First-principles data

| compound | space group | functional | result |
|---|---|---|---|
| Mn2AuC | P63/mmc | r2SCAN meta-GGA | Mn 3d projected DOS at the Fermi level (states/eV per Mn atom) 0.52; Au 5d projected DOS at the Fermi level (states/eV per Au atom) 0.068; C 2p projected DOS at the Fermi level (states/eV per C atom) 0.087 |
| Sc3Ni | Immm | r2SCAN meta-GGA | Sc 3d projected DOS at the Fermi level (states/eV per Sc atom) 0.94; Ni 3d projected DOS at the Fermi level (states/eV per Ni atom) 0.44 |
| Sc4CoNi2Rh | R-3m | r2SCAN meta-GGA | Sc 3d projected DOS at the Fermi level (states/eV per Sc atom) 0.45; Co 3d projected DOS at the Fermi level (states/eV per Co atom) 0.39; Ni 3d projected DOS at the Fermi level (states/eV per Ni atom) 0.69; Rh 4d projected DOS at the Fermi level (states/eV per Rh atom) 0.33 |
| Sc5Ir6In | Immm | r2SCAN meta-GGA | Sc 3d projected DOS at the Fermi level (states/eV per Sc atom) 0.039; Ir 5d projected DOS at the Fermi level (states/eV per Ir atom) 0.12; In 5s projected DOS at the Fermi level (states/eV per In atom) 0.004; In 5p projected DOS at the Fermi level (states/eV per In atom) 0.14 |
| CeBi2Cu2O4S2 | I4/mmm, #139 | r2SCAN meta-GGA | Ce 5d projected DOS at the Fermi level (states/eV per Ce atom) 0.020; Ce 4f projected DOS at the Fermi level (states/eV per Ce atom) 2.21; Bi 6s projected DOS at the Fermi level (states/eV per Bi atom) 0.014; Bi 6p projected DOS at the Fermi level (states/eV per Bi atom) 0.058; Cu 3d projected DOS at the Fermi level (states/eV per Cu atom) 0.63; O 2p projected DOS at the Fermi level (states/eV per O atom) 0.022 |
| Zr-Ti-Rh compound Zr3TiRh2 | P4/mmm, #123 | r2SCAN meta-GGA | Zr 4d projected DOS at the Fermi level (states/eV per Zr atom) 0.74; Ti 3d projected DOS at the Fermi level (states/eV per Ti atom) 0.72; Rh 4d projected DOS at the Fermi level (states/eV per Rh atom) 0.39 |
| Ti3CSb | Cmcm, #63 | r2SCAN meta-GGA | Ti 3d projected DOS at the Fermi level (states/eV per Ti atom) 0.82; C 2p projected DOS at the Fermi level (states/eV per C atom) 0.047; Sb 5s projected DOS at the Fermi level (states/eV per Sb atom) 0.007; Sb 5p projected DOS at the Fermi level (states/eV per Sb atom) 0.14 |
| Th-Co-Sn compound ThCoSn | P-62m, #189 | r2SCAN meta-GGA | Th 6d projected DOS at the Fermi level (states/eV per Th atom) 0.28; Th 5f projected DOS at the Fermi level (states/eV per Th atom) 0.066; Co 3d projected DOS at the Fermi level (states/eV per Co atom) 0.28; Sn 5s projected DOS at the Fermi level (states/eV per Sn atom) 0.012; Sn 5p projected DOS at the Fermi level (states/eV per Sn atom) 0.073 |
| La2Ge3Si | Fmmm, #69 | r2SCAN meta-GGA | La 5d projected DOS at the Fermi level (states/eV per La atom) 0.61; La 4f projected DOS at the Fermi level (states/eV per La atom) 0.15; Ge 4s projected DOS at the Fermi level (states/eV per Ge atom) 0.085; Ge 4p projected DOS at the Fermi level (states/eV per Ge atom) 0.30; Si 3p projected DOS at the Fermi level (states/eV per Si atom) 0.30 |
| Mg-In-Ga compound Mg5In2Ga | I4/mmm, #139 | r2SCAN meta-GGA | In 5s projected DOS at the Fermi level (states/eV per In atom) 0.089; In 5p projected DOS at the Fermi level (states/eV per In atom) 0.36; Ga 4s projected DOS at the Fermi level (states/eV per Ga atom) 0.056; Ga 4p projected DOS at the Fermi level (states/eV per Ga atom) 0.47 |
| hafnium nickel germanide HfNiGe2 | P4/nmm, #129 | r2SCAN meta-GGA | Hf 5d projected DOS at the Fermi level (states/eV per Hf atom) 0.64; Ni 3d projected DOS at the Fermi level (states/eV per Ni atom) 0.85; Ge 4s projected DOS at the Fermi level (states/eV per Ge atom) 0.028; Ge 4p projected DOS at the Fermi level (states/eV per Ge atom) 0.24 |
| uranium rhodium carbide U2RhC2 | I4/mmm, #139 | r2SCAN meta-GGA | U 6d projected DOS at the Fermi level (states/eV per U atom) 0.22; U 5f projected DOS at the Fermi level (states/eV per U atom) 1.33; Rh 4d projected DOS at the Fermi level (states/eV per Rh atom) 0.17; C 2p projected DOS at the Fermi level (states/eV per C atom) 0.076 |
| Sr-Zn-Bi compound Sr5Zn2Bi5 | C2/m, #12 | r2SCAN+rVV10 | Sr 4d projected DOS at the Fermi level (states/eV per Sr atom) 0.33; Zn 3d projected DOS at the Fermi level (states/eV per Zn atom) 0.004; Bi 6s projected DOS at the Fermi level (states/eV per Bi atom) 0.022; Bi 6p projected DOS at the Fermi level (states/eV per Bi atom) 0.17 |
| NbTeSe | R3m, #160 | r2SCAN+rVV10 | Nb 4d projected DOS at the Fermi level (states/eV per Nb atom) 0.84; Te 5s projected DOS at the Fermi level (states/eV per Te atom) 0.009; Te 5p projected DOS at the Fermi level (states/eV per Te atom) 0.073; Se 4p projected DOS at the Fermi level (states/eV per Se atom) 0.20 |
| Mg2CoNiAs2 | Ibam | r2SCAN meta-GGA | Co 3d projected DOS at the Fermi level (states/eV per Co atom) 1.00; Ni 3d projected DOS at the Fermi level (states/eV per Ni atom) 0.76; As 4s projected DOS at the Fermi level (states/eV per As atom) 0.015; As 4p projected DOS at the Fermi level (states/eV per As atom) 0.36 |
| Ca-La-Mg compound CaLa4Mg2 | R-3m, #166 | r2SCAN meta-GGA | Ca 3d projected DOS at the Fermi level (states/eV per Ca atom) 0.66; La 5d projected DOS at the Fermi level (states/eV per La atom) 1.27; La 4f projected DOS at the Fermi level (states/eV per La atom) 0.13 |
| Sr2IrSbN | P4/mmm, #123 | r2SCAN+rVV10 | Sr 4d projected DOS at the Fermi level (states/eV per Sr atom) 0.14; Ir 5d projected DOS at the Fermi level (states/eV per Ir atom) 0.59; Sb 5s projected DOS at the Fermi level (states/eV per Sb atom) 0.030; Sb 5p projected DOS at the Fermi level (states/eV per Sb atom) 0.82; N 2p projected DOS at the Fermi level (states/eV per N atom) 0.25 |
| La2ScPd4Sn3 | P-4m2 | r2SCAN meta-GGA | La 5d projected DOS at the Fermi level (states/eV per La atom) 1.12; La 4f projected DOS at the Fermi level (states/eV per La atom) 0.093; Sc 3d projected DOS at the Fermi level (states/eV per Sc atom) 1.08; Pd 4d projected DOS at the Fermi level (states/eV per Pd atom) 0.28; Sn 5s projected DOS at the Fermi level (states/eV per Sn atom) 0.028; Sn 5p projected DOS at the Fermi level (states/eV per Sn atom) 0.61 |
| Pd4Si | Fdd2 | r2SCAN meta-GGA | Pd 4d projected DOS at the Fermi level (states/eV per Pd atom) 0.32; Si 3p projected DOS at the Fermi level (states/eV per Si atom) 0.34 |
| La-Rh-In-Pb compound La3RhIn3Pb2 | P-62m, #189 | r2SCAN meta-GGA | La 5d projected DOS at the Fermi level (states/eV per La atom) 0.60; La 4f projected DOS at the Fermi level (states/eV per La atom) 0.060; Rh 4d projected DOS at the Fermi level (states/eV per Rh atom) 0.65; In 5s projected DOS at the Fermi level (states/eV per In atom) 0.093; In 5p projected DOS at the Fermi level (states/eV per In atom) 0.22; Pb 6s projected DOS at the Fermi level (states/eV per Pb atom) 0.048 |
| Y-Mg-Co compound Y2MgCo2 | Immm, #71 | r2SCAN meta-GGA | Y 4d projected DOS at the Fermi level (states/eV per Y atom) 0.48; Co 3d projected DOS at the Fermi level (states/eV per Co atom) 0.59 |
| Ba-Au-Zn-Al compound BaAu2ZnAl | I-4m2, #119 | r2SCAN meta-GGA | Ba 5d projected DOS at the Fermi level (states/eV per Ba atom) 0.56; Au 5d projected DOS at the Fermi level (states/eV per Au atom) 0.083; Zn 3d projected DOS at the Fermi level (states/eV per Zn atom) 0.006; Al 3p projected DOS at the Fermi level (states/eV per Al atom) 0.87 |
| Ti-Pd-In compound TiPd14In | P4/mmm, #123 | r2SCAN meta-GGA | Ti 3d projected DOS at the Fermi level (states/eV per Ti atom) 0.44; Pd 4d projected DOS at the Fermi level (states/eV per Pd atom) 0.82; In 5s projected DOS at the Fermi level (states/eV per In atom) 0.084; In 5p projected DOS at the Fermi level (states/eV per In atom) 0.28 |
| Ca-Ag-Ga-Al compound Ca2Ag3Ga4Al | P-4m2, #115 | r2SCAN meta-GGA | Ca 3d projected DOS at the Fermi level (states/eV per Ca atom) 0.37; Ag 4d projected DOS at the Fermi level (states/eV per Ag atom) 0.081; Ga 4s projected DOS at the Fermi level (states/eV per Ga atom) 0.049; Ga 4p projected DOS at the Fermi level (states/eV per Ga atom) 0.57; Al 3p projected DOS at the Fermi level (states/eV per Al atom) 0.27 |